Computed values

Calculations on LaYO3 in P3m1 with PET-OMAD-S (machine-learned potential) yield a cell volume V (Z = 1) of 74.44 Å³.